1. Y₂ZrO₅ (#62), ion: Cu, by: interstitial, directions: 1: a search for hops corrected in HSE06 (with a learned potential, which alone relaxed some or all structures) migration barrier for interstitial Cu along the easiest path, by HSE06 2.179 eV